DFT results

Compound, Space group, Functional, Result
ZrTa2AlC4, P1, r²SCAN, volume of the unit cell (Z = 2) 180.3 Å³; volume per atom 11.27 Å³
D03 TaW3, -, PBEsol, unit cell volume (Z = 4) 257.2 Å³; volume per atom 16.08 Å³